crystal, symmetry, theory, result
KNaTc₂O₆, Fm3̄m, DFT (r2SCAN), cell volume 456.8 Å³; number of formula units Z 4
NbV₃Cr₄Al₄, P3̄m1, DFT (r2SCAN), unit cell volume (12 atoms) 175.7 Å³; volume per atom 14.64 Å³